DFT results

Within HSE06+D3, ZrSe2 [P-3m1, #164] is found to have a high-frequency dielectric constant of 10.89, a min ω_opt(Γ) of 122 cm^-1 and a top of the phonon spectrum at Γ with the LO–TO correction applied of 282 cm^-1. Within hybrid DFT (HSE06), HoSI [Pmmn] is found to have a high-frequency dielectric constant of 4.42, a refractive index (RI) of 2.10, an optical anisotropy Δn of 0.202, a below-gap reflectance of 0.126 and an α_e of 12.7 Å³ per formula unit. Within DFT (r2SCAN), KTe3O6F [R-3, #148] is found to have a high-frequency dielectric constant of 3.83, an ionic contribution to the dielectric constant of 15.9, a refractive index (RI) of 1.96, an optical anisotropy Δn of 0.317, a below-gap reflectance of 0.105 and an α_e of 21.1 Å³ per formula unit. Within hybrid DFT (HSE06), SrCaZnP2 [Cmc21, #36] is found to have a high-frequency dielectric constant of 7.90, a refractive index (RI) of 2.81, an optical anisotropy Δn of 0.058, a below-gap reflectance of 0.226 and an α_e of 19.4 Å³ per formula unit.